DFT results

Within r2SCAN, Li8V2O9 in P-1 is found to have a density of 2.54 g/cm³, an energy above competing phases of 57 meV/atom and a cohesive energy of 4.91 eV/atom.
Within r2SCAN, matlockite-type YOCl is found to have a density of 4.59 g/cm³, an energy above competing phases of 17 meV/atom and a cohesive energy of 6.18 eV/atom.
NaSb₂O₂Cl₃ in C2/m was studied in r2SCAN+rVV10, where its volume equals 22.6 Å³ per atom.
Within r2SCAN, CrMnAs in F-43m is found to have a density of 5.69 g/cm³, a cohesive energy of 3.47 eV/atom and a states at Fermi level of 0.101 per eV per atom.
MgZnO2 in Pmc21 (+3% uniaxial strain along [100], other dimensions held) was studied in r2SCAN+D3(BJ)-ATM, where its mean electronic relative permittivity equals 3.424 and its long-wavelength refractive index (mean over directions) equals 1.850.
KSc₂InTe₄ in C2/m was studied in an optimally tuned hybrid (PBE-based, with a spin-orbit correction), where its calculated excess of the least direct gap over the band gap, by the optimally tuned hybrid equals 0.05 eV.
Within r2SCAN+rVV10, the ZnIn₂Te₂O₁₀(110) surface in P4₂/mnm is found to have a surface semilocal ionisation energy of 8.68 eV and a surface semilocal electron affinity of 7.17 eV.
Within r2SCAN+rVV10, CsFe₂Se₃ in Cmcm is found to have a volume of 27.5 Å³ per atom.